KCo(HCO$_{2}$)$_{3}$ (P6$_{3}$22) by r2SCAN+U (remark: without LO-TO splitting) -> highest zone-center phonon 3033 cm-1
Sr$_{2}$ZnGa$_{3}$ (Cm) by PET-OMat-S (machine-learned potential) (remark: without LO-TO splitting) -> highest zone-center phonon 171 cm-1
MgSc$_{2}$GeO$_{6}$ (R3) by SevenNet-0+D3(BJ) (machine-learned potential) (remark: without LO-TO splitting) -> highest zone-center phonon 655 cm-1
monoclinic CdSO4·H2O (P21/c, #14) by DFT-r2SCAN (remark: without LO-TO splitting) -> highest zone-center phonon 3304 cm-1
WMo$_{6}$ (R-3m) by DFT-PBEsol (remark: without LO-TO splitting) -> highest zone-center phonon 233 cm-1
SrGa$_{3}$(BO$_{3}$)$_{4}$ (R32) by DFT-r2SCAN (remark: without LO-TO splitting) -> highest zone-center phonon 1299 cm-1
PbSe$_{2}$ (I4/mcm) by MACE-MPA-0 (machine-learned potential) (remark: without LO-TO splitting) -> highest zone-center phonon 203 cm-1
Co$_{3}$Pd$_{2}$ (P-3m1) by PET-OMat-S (machine-learned potential) (remark: without LO-TO splitting) -> highest zone-center phonon 276 cm-1
LiMgIrSn (F-43m) by DFT (LDA) (remark: without LO-TO splitting) -> highest zone-center phonon 370 cm-1
IrNi$_{5}$ (Cmmm), -1.5% equibiaxial strain in (010) by DFT-PBEsol (remark: without LO-TO splitting) -> highest zone-center phonon 293 cm-1
RhB (P63/mmc) by DFT-r2SCAN (remark: without LO-TO splitting) -> highest zone-center phonon 568 cm-1
Mg$_{2}$Cd$_{3}$ZnSe$_{6}$ (C222) by PET-OMAD-S (machine-learned potential) (remark: without LO-TO splitting) -> highest zone-center phonon 290 cm-1